We ran r²SCAN+rVV10 on Sr5SnS6 [C2/m, No. 12] and found that its E_form is -2.1 eV per atom.
We ran r2SCAN on Sr2Mg3Pd4 [Cmce] and found that its shortest Mg–Pd bond length is 2.67 Å and its shortest Sr–Pd bond length is 3.02 Å.
We ran SevenNet-0 (machine-learned potential) on Ca6CuPd2Au3 [Cmmm, No. 65] and found that its volume per atom is 23 Å^3/atom.
We ran r2SCAN on CrMn6Al5 [Cmmm, No. 65] and found that its N_3d(E_F) of Cr in states/(eV·Cr atom) is 0.44, its N_3d(E_F) of Mn in states/(eV·Mn atom) is 0.64 and its N_3p(E_F) of Al in states/(eV·Al atom) is 0.19.
We ran SCAN+rVV10 on a neutral nitrogen vacancy defect (Vac_N) in Ta5NbN3 [R3, No. 146] (36-atom cell) and found that its mean density of states in a window of roughly ±0.4 eV centred on E_F is 0.441 states/eV per atom.
When a tantalum vacancy defect (Vac_Ta) in Bi4Ta2O11 [P-1, No. 2] (site 2i at 0.41 0.2 0.69, in the growth that favours it most) is calculated with r²SCAN with HSE06 band edges, the defect formation energy of the -4 charge state for E_F at the valence band edge is 11.42 eV and the defect formation energy of the -5 charge state for E_F at the valence band edge is 12.36 eV.
We ran r2SCAN on SrAu2Ga2 [P4/nmm, No. 129] and found that its intraband plasma frequency is 5.25 eV, its rms band velocity at the Fermi level is 7.46 ×10⁵ m/s, its ρλ is 13.7 ×10⁻¹⁶ Ω m², its ω_p,min is 3.83 eV, its maximum plasma frequency is 5.83 eV and its product of resistivity and electron mean free path along the most favourable axis is 10.8 ×10⁻¹⁶ Ω m².
We ran r2SCAN on MgCr2V2S8 [Imm2, No. 44] and found that its volume per atom is 19 Å^3/atom.
We ran LDA on Au2Sn3Pb [Pn-3m, No. 224] and found that its volume per atom is 25 Å^3/atom.
When Nb6Cr7 [R-3m] is calculated with r2SCAN, the saturation magnetization is 0.016 T and the electron spin polarisation at ε_F is 2 %.
When LaPd2GeSb [P4/nmm] is calculated with MACE-MPA-0 (machine-learned potential), the isotropic shear modulus μ (Hill approximation) is 30.21 GPa, the Hill-averaged Young's modulus is 81.74 GPa, the C11 is 132.4 GPa, the C12 is 59.16 GPa, the C13 is 78.81 GPa and the C33 is 140.2 GPa.
When SOCl2 [P21/c, No. 14] (at 2 GPa) is calculated with HSE06+D3 (remark: doubtful), the electron effective mass is 1.96 m0.
We ran LDA on RbBiO3 [Pm-3m, No. 221] (compare: structure) and found that its volume V calculated within the local density approximation (LDA) is 14.79 Å^3/atom and its formation energy in the local density approximation is -1.350 eV per atom.
When Rb2SiF6 [Fm-3m, No. 225] is calculated with r2SCAN, the centroid of the Rb-projected phonon DOS is 81 cm⁻¹, the centroid of the Si-projected phonon DOS is 564 cm⁻¹ and the centroid of the F-projected phonon DOS is 338 cm⁻¹.
We ran r²SCAN+rVV10 on C8H14Cl2N2O2Pd [P-1] and found that its hole effective mass m_h* at 13° to the [1−1−1] axis is 20 m0.
We ran AM05 on Ni2Nb2Si3Ge [P4mm, No. 99] and found that its mean density of states in a window of roughly ±0.2 eV centred on E_F is 0.627 states/eV per atom.
We ran r2SCAN on Pt2Zn4AlSi [P-6m2, No. 187] and found that its mean density of states in a window of roughly ±0.2 eV centred on E_F is 0.140 states/eV per atom.
When ScIn2N3 [Imm2, No. 44] is calculated with r2SCAN, the hole conductivity effective mass (directional harmonic mean) is 1.089 m0.
We ran r2SCAN on a neutral silicon vacancy defect (Vac_Si) in HfFeSi [Pnma, No. 62] (Si-rich) and found that its ΔE_f is 3.7 eV.
When Rb2Pt(OH)6 [P-3, No. 147] is calculated with r²SCAN+rVV10, the absolute value of eQV_zz/h at the oxygen nucleus is 8.07 MHz, the highest NQR transition frequency for O is 2.25 MHz, the electric field gradient V_zz at H is 3.63 ×10²¹ V/m², the (V_xx − V_yy)/V_zz at the H site is 0.10, the absolute value of eQV_zz/h at the hydrogen nucleus is 0.251 MHz and the highest NQR transition frequency for H is 0.195 MHz.
When Ge39TcTe8Se32 [P1, No. 1] is calculated with r2SCAN, the magnetic moment is 0.0 Bohr magnetons per atom.
When positive charge carriers (holes) in Li4(OH)3Cl [P21/m, No. 11] is calculated with HSE06 + spin-orbit coupling (remark: The holes are so heavy that they may hop rather than move in bands, which the calculation assumes), the highest power factor normalised by the relaxation time at 300 K is 7.9 ×10¹⁰ W/(m K² s), the highest power factor normalised by the relaxation time at 600 K is 11 ×10¹⁰ W/(m K² s) and the highest power factor normalised by the relaxation time at 900 K is 11 ×10¹⁰ W/(m K² s).
We ran r²SCAN+U on Li2InVF6 [P1, No. 1] and found that its average spin moment per V atom including induced moments is 2 μB.
When Ag2SbSeS2 [Cmc21, No. 36] is calculated with r²SCAN+rVV10, the unscreened Drude plasma energy is 1.31 eV, the minimum unscreened plasma energy over polarizations is 0.37 eV, the first (lowest) plasmon energy is 15.50 eV, the total solar absorptance of an opaque surface is 73 %, the fraction of daylight transmitted by a 10-nm-thick film is 62 % and the width of the photon-energy range with hyperbolic dispersion is 0.09 eV.